First-principles data

In3GaAlAs5 (Imm2) | HSE06 hybrid DFT | calculated smallest direct gap 0.878 eV